{"formula": "ZrVS4", "sg": "Cm", "case": "on the lattice of ZrMoS4", "xc": "rVV10", "lowest optical phonon at the zone centre (negative if imaginary) [cm⁻¹]": 85.76}
{"formula": "Zr4RhGe", "sg": "I422", "case": "(100) facet, 13.1 Å slab", "xc": "rev-vdW-DF2", "remark": "doubtful: it includes the strain energy of another functional's geometry", "surface energy [J/m2]": 2.16}
{"formula": "HfTiSnS6", "sg": "R3", "case": "isolated sheet, 2L", "xc": "MS1", "hole mass (harmonic mean over directions) [m_e]": 0.343}
{"formula": "NaAgSn2Br6", "sg": "R3", "xc": "r²SCAN+rVV10", "band centre from the valence band top (filled shells, Br 4p) [eV]": -2.55}
{"formula": "WIr2Co", "sg": "I4/mmm", "case": "moments aligned ↑↑↓↓", "xc": "MS1", "remark": "doubtful", "energy relative to the parallel start [meV per Co atom]": 60.08}
{"formula": "Rb2RhNp3O12", "sg": "P-1", "xc": "r²SCAN", "electron density of states mass [m_e]": 3.8, "effective density of conduction states at 300 K [per cm³]": 1.9e+20, "distance to the next conduction band of its spin [eV]": 1.13, "distance to the conduction bottom of the other spin [eV]": 1.14, "hole mass [m_e]": 3.2, "hole density of states mass [m_e]": 3.1}
{"formula": "Sc3CuAu2In3", "sg": "P-62m", "xc": "r²SCAN", "colour CIELAB (L*)": 78, "colour CIELAB (a*)": -1, "colour CIELAB (b*)": 7, "colour CIELAB (C*)": 7}
{"formula": "BiSbTe3", "sg": "R3m", "xc": "r²SCAN+rVV10", "lattice thermal conductivity along a at 300 K by the Boltzmann equation in r2SCAN [W/(m K)]": 1.85, "lattice thermal conductivity along b at 300 K by the Boltzmann equation in r2SCAN [W/(m K)]": 1.85, "lattice thermal conductivity along c at 300 K by the Boltzmann equation in r2SCAN [W/(m K)]": 0.63, "free path beyond which half of the heat is carried at 300 K by the Boltzmann equation in r2SCAN [nm]": 20.8, "mean lattice thermal conductivity with one isotope of each element at 300 K by the Boltzmann equation in r2SCAN [W/(m K)]": 1.45, "share of the heat-carrying phonons' scattering that is by four-phonon collisions at 300 K by the Boltzmann equation in r2SCAN [%]": 8.2, "lab value": "BiSbTe3 (R-3m): thermal conductivity 0.6 W/(m K) (single crystal, in the basal plane, 298 K, lattice part, p-type), thermal conductivity 1 W/(m K) (lattice part, p-type)"}
{"formula": "Cs3DyEr2Se6", "sg": "C2/m", "xc": "r²SCAN+rVV10", "electron density of states mass [m_e]": 1.1, "effective density of conduction states at 300 K [per cm³]": 3e+19, "distance to the next conduction band [eV]": 0.51, "hole mass [m_e]": 0.76, "hole density of states mass [m_e]": 1.5, "effective density of valence states at 300 K [per cm³]": 4.5e+19}
{"formula": "rock-salt rubidium fluoride", "sg": "Fm-3m", "xc": "r²SCAN", "isochoric specific heat at 298 K [J/(g K)]": 0.459}
{"formula": "niobium dioxide", "sg": "I41/a", "case": "F substituting for O, 16f site at (0.1, 0.4, 0.01)", "xc": "DD-RSH-CAM", "remark": "further charges may be stable", "transition level above valence band (+1/0) [eV]": 1.22, "transition level below conduction band (+1/0) [eV]": 0.01}
{"formula": "celestite (strontium sulfate)", "case": "native O interstitial", "xc": "r²SCAN with HSE06 band edges", "zero phonon line (electron capture at charge 0) [eV]": 4.37, "relaxation energy (electron capture at charge 0) [eV]": 4.39}
{"formula": "PdPtCuGe", "sg": "F-43m", "xc": "r²SCAN", "theoretical band gap [eV]": 0.00}
{"formula": "Y3Sc2Ga2N7", "sg": "I4/mmm", "xc": "HSE06", "theoretical band gap [eV]": 1.21}
{"formula": "AcCrO4Br", "sg": "C2/m", "xc": "HSE06", "theoretical band gap [eV]": 2.07}
{"formula": "LiTiVC14S4", "sg": "P1", "case": "double counting: fixed, bands: pbesol, kelvin: 600", "xc": "PBEsol+DMFT at 600 K with a fixed double counting", "magnetic ions' share of the states at the poorer edge of the gap by DMFT, taken as 0 if there is no gap or a wide band sets it [%]": 0.00}